crystal & symmetry & method & result \\
\hline
VAgGa & P4/nmm & r2SCAN+SOC & unit-cell volume (Z = 2) 90.84 Å³ \\
α-potassium aluminium hydride & - & r²SCAN & unit-cell volume 364.1 Å³; number of atoms in the cell 24; volume per atom 15.17 Å³ \\
hexagonal ZnGaAsBr & P63/mmc, #194 & r2SCAN+rVV10 & unit-cell volume 393.8 Å³; number of atoms in the cell 16 \\
A15 Ti3Ir & Pm-3n, #223 & GGA-PBE & unit-cell volume (8 atoms) 126.2 Å³ \\
tetragonal LaRu2SnP & P4/nmm, #129 & r²SCAN & unit-cell volume 187.9 Å³; number of atoms in the cell 10 \\
Cd3SeTe2 & C2 & PET-OMAD-S (machine-learned potential) & unit-cell volume (Z = 2) 342.2 Å³ \\
cubic LiPd2Al & Fm-3m, #225 & r²SCAN & unit-cell volume (16 atoms) 214.1 Å³ \\
BaMgCu2 & R-3m & r2SCAN+rVV10+SOC & unit-cell volume (hexagonal axes) 292.4 Å³; number of atoms in the cell 12 \\
orthorhombic NaW2O2Br6 & Immm, #71 & optB86b-vdW & unit-cell volume 513.9 Å³; number of atoms in the cell 22 \\
MgZnCdS3 & P1 & r²SCAN & unit-cell volume 268.9 Å³; number of formula units Z 2 \\
trigonal Ca5V3O13 & P-3, #147 & r2SCAN+U & unit-cell volume (42 atoms) 569.9 Å³ \\
hexagonal Pb3Si3N8 & P-6, #174 & WC & unit-cell volume 192.4 Å³; number of atoms in the cell 14 \\
triclinic Po3Se2S4 & P1, #1 & PET-MAD-S 1.6+D3(BJ) (machine-learned potential) & unit-cell volume 249.5 Å³; number of formula units Z 1 \\
orthorhombic FeCoPdAu & Pmmm, #47 & SevenNet-l3i5 (machine-learned potential) & unit-cell volume (4 atoms) 56.97 Å³ \\
trigonal CoAg3Cu2Sn6 & P-3m1, #164 & r²SCAN & unit-cell volume (Z = 1) 244.4 Å³ \\
trigonal NbSi3C2Ge2 & P3m1, #156 & vdW-DF-cx & unit-cell volume (16 atoms) 235.6 Å³ \\